DFT results

r2SCAN meta-GGA predicts that Sc3SeS3 (space group I4132) has a magnetic moment of 0.00 μ_B/atom. r2SCAN meta-GGA predicts that O₁₂PoRb₂Te₃ (space group #166) has an average volume per atom of 15.8 Å³ per atom. r2SCAN+U+rVV10 shifted to the HSE06 gap predicts that CdCl₆Cs₂Mn (space group #225) has an absorption threshold for vertical transitions at α = 10 μm⁻¹ of 4.88 eV, an absorption coefficient at 589 nm from direct transitions of 0.00 per μm and an ideal solar cell efficiency η (thickness L = 0.5 μm, direct absorption) of 0.1 %. r2SCAN meta-GGA gives Ba3Ru2OsO9 (space group R-3m) a ρλ figure of merit along the worst transport axis of 118 ×10⁻¹⁶ Ω m² and a spin polarization P of the electric current of 98 %. DFT (PBEsol) gives As₆Ga₇N (space group #146) a min. optical phonon freq. at Γ (imag. as negative) of 80.39 1/cm. r2SCAN+U gives Mn₂O₅Sr₂ (space group #55) a magnitude of the Mn quadrupole coupling constant of 13.3 MHz and a maximum manganese nuclear quadrupole resonance (NQR) frequency of 3.95 MHz. r2SCAN meta-GGA gives Eu2(CN2)Cl2 (space group C2/m) a magnetic moment of 2.00 μ_B/atom. r2SCAN meta-GGA gives SD-Li₂NO₂P a C44 of 86.0 GPa, a C55 of 54.5 GPa and a C66 of 39.6 GPa. r2SCAN meta-GGA predicts that BaO₃PdSr (space group #12) has a Fröhlich polaron coupling constant for holes of 3.87, a hole polaron binding energy of 188 meV and a ⟨ħω_LO⟩ of 44 meV. r2SCAN+U + spin-orbit coupling gives mobile electrons in Co₃O₆Y (space group #12) an absolute Seebeck coefficient S(T = 600 K) at doping level N = 1e+18 cm⁻³ of -788 μV/K, an absolute Seebeck coefficient S(T = 600 K) at doping level N = 1e+19 cm⁻³ of -590 μV/K, an absolute Seebeck coefficient S(T = 600 K) at doping level N = 1e+20 cm⁻³ of -393 μV/K and an absolute Seebeck coefficient S(T = 600 K) at doping level N = 1e+21 cm⁻³ of -205 μV/K. PET-OMAD-S (machine-learned potential) predicts that a (11-20)-oriented Ca₂SnTe₃ surface (space group #164) (t_film = 11.1 Å) has a surface energy γ of 0.55 J/m². r2SCAN+rVV10 predicts that Cl₃InNaTl (space group #11) has an energy above the convex hull of 68 meV per atom, a cohesive energy per atom of 3.08 eV/atom, a crystallographic density D_x of 4.57 g/cm^3 and a formation energy with SOC of -1.376 eV/atom. r2SCAN meta-GGA gives AuCaSr₃ (space group #8) a ρλ figure of merit along the worst transport axis of 55.5 ×10⁻¹⁶ Ω m² and a spin polarization P of the electric current of -11 %. r2SCAN meta-GGA gives Al₃Ni₂Ta (space group #123) (remark: metallic, and in good metals electrons carry most of the heat) a Wiedemann–Franz estimate of κ_e at T = 300 K of 54 W m⁻¹ K⁻¹, a Pugh ratio (K/G) of 1.92, a v_l of 6.12 km s⁻¹, a transverse sound velocity of 3.39 km s⁻¹, a Debye sound velocity v_D of 3.78 km s⁻¹, a θ_D of 475 K and a κ_min of 1.3 W m⁻¹ K⁻¹. r2SCAN meta-GGA predicts that Ca4Pd4Sn3 (space group C2/c) has an average volume per atom of 23.2 Å³ per atom. r2SCAN with HSE06 band edges gives interstitial H in BeSnP2 (space group I-42d) a zero-phonon line for hole capture in charge state -1 of 0.83 eV, a relaxation energy for hole capture in charge state -1 of 0.22 eV, a mean phonon energy of the q → q + 1 hole-capture transition with q = -1 of 31 meV, a lower bound on the electron–phonon coupling strength (Huang–Rhys S) for hole capture at defect charge -1 of 7.1, a classical activation energy for non-radiative capture of a hole by the defect with charge -1 of 0.42 eV and a PL band maximum ħω_max for radiative capture of a VBM hole in charge state -1 of 0.61 eV. r2SCAN+rVV10 predicts that a (11-20)-oriented Co₃Cu₄ surface (space group #160) (t_film = 3.7 Å) (remark: doubtful: it includes the strain energy of another functional's geometry) has a surface energy γ of 2.41 J/m². r2SCAN meta-GGA gives As₃Ir₄SnSr₂ (space group #115) a N(E_F) with SOC of 0.36 per eV per atom. r2SCAN+rVV10 predicts that C₆H₆BiCl₄N₃ (space group #2) has a number of electrons in occupied 2p states per N atom of 3.0, a normalized first moment of the occupied N 2p projected density of states about the VBM of -5.91 eV, a number of electrons in occupied 1s states per H atom of 0.6, a normalized first moment of the occupied H 1s projected density of states about the VBM of -5.74 eV, a number of electrons in occupied 3p states per Cl atom of 5.5 and a normalized first moment of the occupied Cl 3p projected density of states about the VBM of -1.46 eV. rVV10 gives HfS₃Se₅Sn₃ (space group #156) an electron effective mass of 0.47 mₑ. r2SCAN with HSE06 band edges predicts that Cl substituting for O in aluminum tantalate (AlTaO₄) (space group #12) (Wyck. 4i, x/a = 0.14, y/b = 0, z/c = 0.03) (remark: further charges may be stable) has a zero-phonon line for hole capture in charge state 0 of 4.80 eV, a relaxation energy for hole capture in charge state 0 of 0.72 eV, a mean phonon energy of the q → q + 1 hole-capture transition with q = 0 of 94 meV, a classical activation energy for non-radiative capture of a hole by the defect with charge 0 of 5.74 eV, a PL band maximum ħω_max for radiative capture of a VBM hole in charge state 0 of 4.07 eV and an emission bandwidth at 300 K for hole capture by a center of charge 0 of 0.63 eV. r2SCAN+rVV10 gives Ba5LaS6 (space group C2/m) a modulus of rigidity of 29.2 GPa, a Young's modulus E of 73.9 GPa, a ν of 0.26, a crystallographic density D_x of 4.55 g/cm^3, a bulk modulus under hydrostatic loading of 52.1 GPa and an elastic anisotropy (universal index) of 1.1. DFT (PBEsol) gives NbPt₆Ti (space group #123) (lattice parameters set to TiNbRu₆ values) a ρ_ph(300 K) in the ab plane of 31.70 μΩ·cm, a phonon-limited resistivity along the c axis at 300 K of 41.46 μΩ·cm, a λ_e-ph of 0.335 and an electron MFP at 300 K of 4.511 nm. r2SCAN meta-GGA gives a (100)-oriented NiPt₈ surface (space group #139) (top layer 3 Pt, then 3 Pt and, on the other side, top layer NiPt₂, then 3 Pt) a surface energy averaged over both terminations of 2.05 J/m² and a mean tensile surface stress averaged over in-plane directions of 1.2 N/m.